| Compound | Symmetry | Method | Result |
|---|---|---|---|
| monoclinic CsBaCr$_3$F$_{12}$ | C2/c | r²SCAN+U | ΔE to next VB (same spin) 0.00 eV; energy offset to the valence-band maximum of the other spin channel 0.10 eV |
| monoclinic Na$_2$TiO$_2$F | C2/m | r²SCAN+U | ΔE to next VB (same spin) 0.01 eV |
| orthorhombic Ca$_3$FeN$_3$ | Cmcm | r²SCAN | ΔE to next VB (same spin) 0.05 eV |
| tetragonal K$_2$BaPu$_2$O$_7$ | I4/mmm | r²SCAN | ΔE to next VB (same spin) 0.28 eV |
| orthorhombic FeUSe$_3$ | Cmcm | r²SCAN | ΔE to next VB (same spin) 0.00 eV |
| rhombohedral Fe$_2$Cr(PO$_4$)$_3$ | R$\bar{3}$c | r²SCAN+U | ΔE to next VB (same spin) 0.00 eV |
| rhombohedral HfTiF$_6$ | R$\bar{3}$m | r²SCAN+U | ΔE to next VB (same spin) 0.00 eV |
| monoclinic Tl$_2$AcNpSe$_4$ | P2/m | r²SCAN+rVV10 | ΔE to next VB (same spin) 0.22 eV |
| triclinic NaFeCl$_{14}$ | P1 | r²SCAN+rVV10 | ΔE to next VB (same spin) 0.03 eV |
| monoclinic CsFePaO$_5$ | C2/c | r²SCAN+U | ΔE to next VB (same spin) 0.04 eV |
| cubic Fr$_2$YbAgCl$_6$ | Fm$\bar{3}$m | r²SCAN+rVV10 | ΔE to next VB (same spin) 0.00 eV |
| tetragonal Ag$_2$MnCl$_4$ | I$\bar{4}$2m | r²SCAN+U+rVV10 | ΔE to next VB (same spin) 0.00 eV |